We ran hybrid DFT (HSE06) on AlN (No. 136) and found that its total spin moment is 0.00 μB per formula unit.
When Ag3MnTi4 (No. 123) is calculated with r²SCAN+rVV10 (remark: another spin order may be lower), the magnetic moment is 2.37 μB/formula unit.
We ran DFT (PBEsol) on Cd2CuO8Zn5 (No. 156) and found that its total spin moment is 0.48 μB per formula unit.
When Ba3MnO5 (No. 140) is calculated with DFT (r2SCAN), the net moment is 0.00 μB/formula unit.
When Co2Rh3Ru3 (No. 25) is calculated with DFT (PBEsol) (remark: another spin order may be lower), the net magnetic moment is 2.01 μB per formula unit.
We ran DFT (r2SCAN) on Co5Nb (No. 216) and found that its total spin moment is 7.60 μB per formula unit.
When IrSiTh (No. 109) is calculated with r²SCAN+rVV10, the magnetic moment per formula unit is 0.00 μB.
When F6LuNaRb2 (No. 225) is calculated with DFT (r2SCAN), the magnetic moment is 0.00 μB per formula unit.
We ran r²SCAN+U on Mn16O3SF24 (I-42m) and found that its total magnetic moment is 0.00 μB/formula unit.
When kagome Fe3Sn2 (No. 166) is calculated with optB88-vdW, the magnetic moment per formula unit is 6.11 μB.
We ran DFT (r2SCAN) on Au2InLi4Sn (No. 123) and found that its total spin moment per formula unit is 0.00 μB.
We ran MS-B86bl on Fe3Zn (No. 221) and found that its magnetic moment is 7.62 μB per formula unit.
We ran DFT (r2SCAN) on TiRh3 (Pm-3m) and found that its total magnetic moment per formula unit is 0.00 μB.
When Mn5O13Sr5 (No. 83) is calculated with hybrid DFT (HSE06), the net moment is 0.00 μB/formula unit.
We ran r²SCANh on rutile-type F2Fe (remark: in its own antiferromagnetic order) and found that its net moment per formula unit is 0.00 μB.
When As4BrKO6 (No. 191) is calculated with vdW-DF-cx, the magnetic moment per formula unit is 0.00 μB.
We ran HSE12s on Fe3MgSn2 (No. 191) (remark: another spin order may be lower) and found that its magnetic moment per formula unit is 9.46 μB.
We ran DFT (r2SCAN) on Co4MgSi2 (No. 136) and found that its magnetic moment is 5.50 μB/formula unit.
When Tl3Bi3NpSe8 (R-3m) is calculated with r²SCAN+rVV10, the magnetic moment is 0.00 μB/formula unit.
When F6KRbSr2 (No. 26) is calculated with DFT (r2SCAN), the total magnetic moment is 0.00 μB/formula unit.
When O2Zn3 (No. 156) is calculated with DFT (r2SCAN), the total magnetic moment is 0.00 μB/formula unit.
When monoclinic Co4Al13 (C2/m) is calculated with DFT (r2SCAN), the net magnetic moment is 0.00 μB per formula unit.
We ran r²SCAN+U+rVV10 on CrI6U (No. 12) and found that its total magnetic moment is 6.0 μB per formula unit.
When CaO4Os (No. 88) is calculated with MS-PBEl, the net magnetic moment is 0.00 μB per formula unit.
We ran r²SCANh on B3H12Sc (No. 226) and found that its net magnetic moment is 0.00 μB per formula unit.
We ran DFT (PBE) on KLi5O3 (No. 51) and found that its total spin moment is 0.00 μB per formula unit.
When Zr2Ni6Al5 (Pm-3) is calculated with DFT (r2SCAN), the magnetic moment is 0.00 μB/formula unit.
When CoGaTi2 (No. 216) is calculated with DFT (LDA), the total spin moment is 1.90 μB per formula unit.
When Hf5In5Ti2 (No. 12) is calculated with DFT (r2SCAN), the total magnetic moment per formula unit is 0.00 μB.
We ran HSE06+D3 on ZrNCl (R-3m) and found that its magnetic moment per formula unit is 0.00 μB.
We ran DFT (r2SCAN) on FeGe2Mg2Ru (No. 72) and found that its total spin moment is 0.00 μB per formula unit.
When As4Be8Si (No. 87) is calculated with DFT (r2SCAN), the magnetic moment per formula unit is 0.00 μB.